* MgZnGe2P4 (I-4): r2SCANh total magnetic moment per atom 0.00 μB per atom
* Rb₂Ba₂CeO₅ (C2): r2SCAN total magnetic moment per atom 0.00 μB per atom
* WMo₃B₂ (Fmm2): r2SCAN total magnetic moment per atom 0.00 μB per atom
* Mg₃Pd₃SnSb₂ (I-4m2): PBEsol total magnetic moment per atom 0.00 μB per atom
* Lu₃O₄Cl (Cmcm): PBE total magnetic moment per atom 0.00 μB per atom
* tin arsenide (SnAs) (I4mm): r2SCAN+rVV10 total magnetic moment per atom 0.00 μB per atom
* ThPaSbTe (F-43m): r2SCAN+rVV10 total magnetic moment per atom 0.00 μB per atom
* CuNi₄O₅ (I4/m): r2SCAN total magnetic moment per atom 0.00 μB per atom
* RuFe₂Ni (P4/mmm): PW91 total magnetic moment per atom 1.29 μB per atom
* BaTa₂Se₄ (Cmm2): r2SCAN total magnetic moment per atom 0.00 μB per atom
* Sc₃ZnC₄ (Immm): PBE total magnetic moment per atom 0.00 μB per atom
* Y₃C₂ (P-3m1): r2SCAN+rVV10 total magnetic moment per atom 0.00 μB per atom
* Ra₂SnO₄ (I4/mmm): HSE06 total magnetic moment per atom 0.00 μB per atom
* LiRh₂As (Fm-3m): r2SCAN total magnetic moment per atom 0.00 μB per atom
* VSbO₅ (Cmcm): r2SCAN total magnetic moment per atom 0.00 μB per atom
* TbRhIn (P-62m): r2SCAN (remark: 4f moments left out) total magnetic moment per atom 0.00 μB per atom
* GaRuCl₅ (C2/c): r2SCAN total magnetic moment per atom 0.00 μB per atom
* Hf₅Sn₃C (P6₃/mcm): r2SCAN total magnetic moment per atom 0.00 μB per atom
* KAuSe2 (Immm): r2SCAN total magnetic moment per atom 0.00 μB per atom
* KNa₂TaO₄ (P2/c): r2SCAN total magnetic moment per atom 0.00 μB per atom
* Na6BeO4 (P63mc): r2SCAN total magnetic moment per atom 0.00 μB per atom
* Cs₃RbTe (Pm-3m): PBE total magnetic moment per atom 0.00 μB per atom
* Rb₃Mn₄CuP₄ (Amm2): r2SCAN total magnetic moment per atom 0.00 μB per atom
* SrLa2ZnO5 (I4/mcm): PBE total magnetic moment per atom 0.00 μB per atom